Calculated properties

DFT (r2SCAN) predicts that Ba2MnZn2As2O2 (I4/mmm) has a linear thermal expansion coefficient αa at 300 K of 13.9 ppm/K, an αb (300 K) of 13.9 ppm/K and an axial thermal expansivity αc at 300 K of 19.8 ppm/K.

r2SCAN+rVV10 predicts that ordered MoSe₀.₅S₁.₅ (#156) has a linear thermal expansion coefficient αa at 300 K of 6.4 ppm/K, an αb (300 K) of 6.4 ppm/K and an axial thermal expansivity αc at 300 K of 9.8 ppm/K.

DFT (r2SCAN) gives orthorhombic Ti₃Sn a linear thermal expansion coefficient αa at 300 K of 17.7 ppm/K, an αb (300 K) of 1.1 ppm/K and an axial thermal expansivity αc at 300 K of 11.2 ppm/K.

Experimentally, GeSe2 (amorphous) has a linear thermal expansion coefficient of 16 10⁻⁶/K (300 to 500 K, glass, below Tg) and a linear thermal expansion coefficient of 15.7 10⁻⁶/K. r2SCAN+rVV10 gives cristobalite-like germanium diselenide (#122) a linear thermal expansion coefficient αa at 300 K of 15.1 ppm/K, an αb (300 K) of 15.1 ppm/K and an axial thermal expansivity αc at 300 K of 4.6 ppm/K.

DFT (r2SCAN) predicts that HfAl₄C₄ (#164) has a linear thermal expansion coefficient αa at 300 K of 4.7 ppm/K, an αb (300 K) of 4.7 ppm/K and an axial thermal expansivity αc at 300 K of 8.1 ppm/K.